Computed values

r2SCAN+U gives Cu₂LaO₃ (No. 65) a largest local moment of 0.25 μB, a magnetization of 0.00 T, a magnitude of the spin polarisation P at the Fermi energy of 0.00 % and an E(lowest non-FM order) − E(FM) of -18 meV per magnetic atom. MS-PBEl predicts that Cr₄Ir₃Rh (No. 139) has a mean atomic volume of 12.7 Å³/atom. r2SCAN with HSE06 band edges predicts that a N(O) center in Ba₃N₈O₆P₆ (No. 147) (in equilibrium with the phases into which the crystal would decompose) has a formation energy at the VBM for charge state +1 of 2.29 eV, a formation energy at the VBM for charge state 0 of 2.62 eV and a formation energy at the VBM for charge state -1 of 4.03 eV. DFT (r2SCAN) predicts that Pt₂ScZn₄ (No. 136) has a mean atomic volume of 15.9 Å³/atom. DFT (r2SCAN) predicts that Al₂CaP₂ (No. 194) has an rms displacement of Ca along c at 298 K of 0.093 angstrom, a root-mean-square displacement of calcium perpendicular to the c axis at 298 K of 0.087 angstrom, an rms displacement of Al along c at 298 K of 0.083 angstrom, a root-mean-square displacement of aluminum perpendicular to the c axis at 298 K of 0.089 angstrom, an rms displacement of P along c at 298 K of 0.089 angstrom and a root-mean-square displacement of phosphorus perpendicular to the c axis at 298 K of 0.079 angstrom. DFT (r2SCAN) gives the (123) In₆Mg₅Sn surface (No. 71) (top layer In6Mg5Sn, then In6Mg5Sn) a tensile surface stress τ averaged over in-plane directions of 1.1 N/m. r2SCAN+U gives F₉Ni₂Rb₃Zn (No. 164) a conduction-band effective mass parallel to the ab plane of 3.7 m0 and an effective electron mass in the c direction of 8.6 m0. hybrid DFT (HSE06) gives CLa₂N₆Si₄ (No. 62) a theoretical smallest direct band-gap energy E_g,dir of 3.37 eV and a theoretical electronic band gap E_g with SOC included of 3.37 eV. r2SCAN+rVV10 gives Y2MgP (R-3m) an E_f of -0.87 eV per atom. r2SCAN+rVV10 gives Fm-3m ThN(111) on P-3m1 La2O2S(0001) (remark: this method failed a lab check: work of separation) a separation work of 1.70 J m⁻². DFT (r2SCAN) gives Al₂GaRh₅ (No. 55) a 4d orbital population per Rh atom (occupied states) of 8.3, an occupied Rh 4d band center relative to the Fermi level of -2.65 eV, a 4s orbital population per Ga atom (occupied states) of 1.0, an occupied Ga 4s band center relative to the Fermi level of -7.46 eV, a 4p orbital population per Ga atom (occupied states) of 2.1 and an occupied Ga 4p band center relative to the Fermi level of -3.92 eV. DFT (r2SCAN) predicts that Ga₄InSc₅ (No. 123) has a 3d orbital population per Sc atom (occupied states) of 1.9, an occupied Sc 3d band center relative to the Fermi level of -1.95 eV, a 5s orbital population per In atom (occupied states) of 1.2, an occupied In 5s band center relative to the Fermi level of -6.14 eV, a 5p orbital population per In atom (occupied states) of 2.4 and an occupied In 5p band center relative to the Fermi level of -2.80 eV. r2SCAN+rVV10 gives NiRhTe4 (P2/m) an absorptive part of the interband relative permittivity at 0.5 eV of 56, an absorptive part of the interband relative permittivity at 0.75 eV of 44, an absorptive part of the interband relative permittivity at 1 eV of 35, an absorptive part of the interband relative permittivity at 1.25 eV of 32, an absorptive part of the interband relative permittivity at 1.5 eV of 30 and an absorptive part of the interband relative permittivity at 2 eV of 23. DFT (PBEsol) gives CoNi₅Pt₄ (No. 123) a mean atomic volume of 12.4 Å³/atom. HSE03 predicts that S₃SeSnV (No. 46) (+2% biaxial strain in the (001) plane) (remark: doubtful: the cells may be in different spin or electronic states, so their differences needn't come from the stated change) has a magnetization M of 0.23 Bohr magnetons per atom. DFT (r2SCAN) gives AcCuOS (No. 129) an E_f of -2.24 eV per atom. rVV10 gives SbSi (No. 160) a B_0 of 31 GPa. DFT (r2SCAN) gives Ge₃Ni₁₂Sn (No. 123) a total spin magnetization with SOC of 0.41 μB per formula unit. r2SCAN+U predicts that CaMnO₆Te (No. 163) has a shear elastic modulus of 61.2 GPa, a Young's modulus of 156 GPa, a Poisson's coefficient ν of 0.28, a crystallographic density D_x of 4.74 g/cc, a bulk modulus of elasticity of 106 GPa and a Ranganathan–Ostoja-Starzewski anisotropy index of 0.85. DFT (r2SCAN) gives MgPtGa4 (Cmcm) an elastic stiffness constant C11 of 90.8 GPa, an elastic stiffness constant C12 of 72.5 GPa, an elastic stiffness constant C13 of 74.1 GPa, an elastic stiffness constant C22 of 194 GPa, an elastic stiffness constant C23 of 58.2 GPa and an elastic stiffness constant C33 of 112 GPa. hybrid DFT (HSE06) gives CuHfSe₃Tl (No. 63) a theoretical smallest direct band-gap energy E_g,dir of 1.29 eV, a theoretical electronic band gap E_g with SOC included of 1.19 eV and a theoretical direct band gap with SOC of 1.24 eV. DFT (r2SCAN) gives CuO₆Se₂Sr (No. 15) a mean on-site interatomic force constant (IFC) for Sr of 93 N/m, a mean on-site interatomic force constant (IFC) for Cu of 231 N/m, a mean on-site interatomic force constant (IFC) for Se of 560 N/m and a mean on-site interatomic force constant (IFC) for O of 229 N/m. DFT (r2SCAN) gives BiInTi (No. 70) a 6s orbital population per Bi atom (occupied states) of 1.7, an occupied Bi 6s band center relative to the Fermi level of -11.17 eV, a 6p orbital population per Bi atom (occupied states) of 3.3 and an occupied Bi 6p band center relative to the Fermi level of -3.02 eV. DFT (PBEsol) predicts that BaCu2Ga (R-3m) has a mean atomic volume of 21.8 Å³/atom.